Calculations on C$_{14}$H$_{14}$N$_4$O$_4$ (P-1) (at p = 2 GPa) with HSE06+D3 yield a maximum distance from H to its first-shell neighbors of 1.092 Å and a change in cell volume of -10.31 %. Calculations on C$_8$H$_6$I$_4$ (P-1) (at p = 6 GPa) with r²SCAN+D3(BJ) yield a maximum distance from H to its first-shell neighbors of 1.083 Å and a change in cell volume of -21.50 %.